{"compound": "Sb8Se9S3", "space_group": "P-1, no. 2", "method": "r2SCAN+rVV10", "unit-cell volume (40 atoms) [Å³]": 1087, "volume per atom [Å³]": 27.18}
{"compound": "RuRh2", "space_group": "P-3m1, no. 164", "method": "DFT (LDA)", "unit-cell volume (3 atoms) [Å³]": 39.67}
{"compound": "NbW3CN3", "space_group": "Pmm2, no. 25", "method": "r2SCAN-L", "unit-cell volume [Å³]": 84.15, "number of formula units Z": 1}
{"compound": "In2AlAs3", "space_group": "C222, no. 21", "method": "PET-OMAD-S+D3(BJ) (machine-learned potential)", "unit-cell volume (Z = 4) [Å³]": 612.3, "volume per atom [Å³]": 25.51}
{"compound": "Cs2Ca2BrCl5", "space_group": "P4/m, no. 83", "method": "r2SCAN+rVV10", "unit-cell volume [Å³]": 316.6, "number of formula units Z": 1}
{"compound": "Nb3Cr", "space_group": "C2/m", "method": "DFT-r2SCAN", "unit-cell volume (Z = 2) [Å³]": 131.3}
{"compound": "Au3Ga", "space_group": "Pm-3m", "method": "SCAN", "unit-cell volume [Å³]": 66.75, "number of atoms in the cell": 4}
{"compound": "HfTaMn3Co5Sb5", "space_group": "Imm2, no. 44", "method": "DFT-r2SCAN", "unit-cell volume [Å³]": 518.1, "number of atoms in the cell": 30}
{"compound": "Bi7Ru16AsO48", "space_group": "Cm, no. 8", "method": "DFT-r2SCAN", "unit-cell volume (144 atoms) [Å³]": 1823}
{"compound": "AgCuO4", "space_group": "Amm2, no. 38", "method": "DFT-PBE", "unit-cell volume [Å³]": 131.3, "number of formula units Z": 2}
{"compound": "GdAl", "space_group": "Pbcm, no. 57", "method": "DFT-r2SCAN", "unit-cell volume [Å³]": 386.9, "number of formula units Z": 8}
{"compound": "TaRhAu", "space_group": "I4mm, no. 107", "method": "DFT-r2SCAN", "unit-cell volume (6 atoms) [Å³]": 98.04}
{"compound": "SrLaSc3RuSn2", "space_group": "P4mm, no. 99", "method": "DFT-r2SCAN", "unit-cell volume [Å³]": 430.4, "number of atoms in the cell": 16}
{"compound": "AgPd", "space_group": "I41/amd, no. 141", "method": "LAK", "unit-cell volume (Z = 4) [Å³]": 141.8}
{"compound": "Co6Pd3Se8", "space_group": "R-3m, no. 166", "method": "DFT-r2SCAN", "unit-cell volume (hexagonal axes, Z = 3) [Å³]": 954.7}
{"compound": "VTi3S4Te4", "space_group": "P3m1, no. 156", "method": "r2SCAN+rVV10", "unit-cell volume [Å³]": 281.0, "number of atoms in the cell": 12, "volume per atom [Å³]": 23.41}
{"compound": "V3WCN2", "space_group": "Imm2, no. 44", "method": "DFT-PBEsol", "unit-cell volume (Z = 2) [Å³]": 137.2}
{"compound": "HfTiGe", "space_group": "P4/nmm", "method": "rMS-RPBEl", "unit-cell volume (Z = 2) [Å³]": 106.0}
{"compound": "CaIrO3-type gallia", "method": "DFT-PBE", "unit-cell volume (20 atoms) [Å³]": 194.9}
{"compound": "Sr4SbAs", "space_group": "P4/mmm, no. 123", "method": "DFT-PBEsol", "unit-cell volume [Å³]": 214.7, "number of atoms in the cell": 6, "volume per atom [Å³]": 35.78}
{"compound": "Pt19Ag6Au5B4", "space_group": "Cm, no. 8", "method": "DFT-r2SCAN", "unit-cell volume [Å³]": 1024, "number of atoms in the cell": 68, "volume per atom [Å³]": 15.06}
{"compound": "GeSiO4", "space_group": "C2, no. 5", "method": "DFT-PBE", "unit-cell volume [Å³]": 380.0, "number of formula units Z": 4}
{"compound": "Hf2Nb3AlSi2As", "space_group": "Pnma, no. 62", "method": "DFT-r2SCAN", "unit-cell volume [Å³]": 609.1, "number of atoms in the cell": 36}
{"compound": "Sr2TeS", "space_group": "P4/mmm, no. 123", "method": "DFT-PBEsol", "unit-cell volume [Å³]": 126.6, "number of formula units Z": 1}
{"compound": "HfTi2SnO8", "space_group": "P3m1, no. 156", "method": "MACE-MPA-0 (machine-learned potential)", "unit-cell volume [Å³]": 330.9, "number of formula units Z": 1}
{"compound": "Li2PbGeS4", "space_group": "I-42m", "method": "DFT-r2SCAN", "unit-cell volume [Å³]": 334.9, "number of atoms in the cell": 16}
{"compound": "bismuth thiophosphate", "space_group": "I-4, no. 82", "method": "DFT-PBEsol", "unit-cell volume (Z = 2) [Å³]": 277.3}
{"compound": "LiHfNO", "space_group": "Pmmn", "method": "DFT-r2SCAN", "unit-cell volume [Å³]": 84.61, "number of formula units Z": 2}
{"compound": "InGa2P3", "space_group": "I-4m2", "method": "DFT-PBE", "unit-cell volume [Å³]": 273.2, "number of atoms in the cell": 12}
{"compound": "TaNb2WS8", "space_group": "Cm, no. 8", "method": "r2SCAN+rVV10", "unit-cell volume (Z = 2) [Å³]": 459.8}
{"compound": "Cs2KScBi2", "space_group": "Ibam", "method": "r2SCAN+rVV10", "unit-cell volume (24 atoms) [Å³]": 1056}
{"compound": "ScGaN2", "space_group": "P3m1", "method": "PET-OMAD-S (machine-learned potential)", "unit-cell volume (4 atoms) [Å³]": 51.07}